{"compound": "iron triantimonide (FeSb3)", "space_group": "Im-3", "method": "r²SCAN", "Fe-projected spin moment magnitude from a calculation with spin-orbit coupling [Bohr magnetons]": 1.71}
{"compound": "V4WRu", "space_group": "P4/mmm", "method": "r²SCAN", "G [GPa]": 87.0, "Young modulus [GPa]": 233, "Poisson ratio": 0.34, "density [g cm⁻³]": 9.94, "bulk modulus under hydrostatic loading [GPa]": 243, "elastic anisotropy index Aᵁ": 0.49}
{"compound": "CaW3O9", "space_group": "P21/m", "method": "r2SCAN+U", "average Bader charge of Ca [e]": 1.66, "average Bader charge of W [e]": 3.01, "average Bader charge of O [e]": -1.19}
{"compound": "SrTb2S4", "space_group": "Pnma", "method": "r²SCAN", "closest Tb–S contact distance [Å]": 2.69, "closest Sr–S contact distance [Å]": 3.10}
{"compound": "InAl2GaAs2Sb2", "space_group": "Pm", "system": "-0.75% (010) biaxial strain", "method": "PET-OMAD-S (machine-learned potential)", "remark": "without LO-TO splitting", "highest optical phonon frequency at Γ [cm⁻¹]": 350}
{"compound": "CuCr3O8", "space_group": "C2/m", "method": "r2SCAN+U", "per-atom electron population of the occupied Cu(3d) states": 9.6, "DOS-weighted average of E − E_VBM over occupied Cu 3d states [eV]": -1.85, "per-atom electron population of the occupied Cr(3d) states": 3.9, "DOS-weighted average of E − E_VBM over occupied Cr 3d states [eV]": -4.85, "per-atom electron population of the occupied O(2p) states": 4.7, "DOS-weighted average of E − E_VBM over occupied O 2p states [eV]": -4.49}
{"compound": "MgGeSb2", "space_group": "I-42d", "system": "holes", "method": "HSE06+SOC", "Seebeck coefficient at 300 K and a carrier concentration of 1e+18 cm⁻³ [μV/K]": 326, "Seebeck coefficient at 300 K and a carrier concentration of 1e+19 cm⁻³ [μV/K]": 169, "Seebeck coefficient at 300 K and a carrier concentration of 1e+20 cm⁻³ [μV/K]": 82, "Seebeck coefficient at 300 K and a carrier concentration of 1e+21 cm⁻³ [μV/K]": 24}
{"compound": "CsPuI6", "space_group": "P-1", "method": "r2SCAN+U", "Vzz(Cs) [×10²¹ V/m²]": -1.76, "EFG asymmetry parameter η at the Cs site": 0.79, "size of the Cs NMR quadrupolar coupling CQ [MHz]": 0.146, "highest zero-field quadrupole resonance frequency of the Cs nuclei [MHz]": 0.029}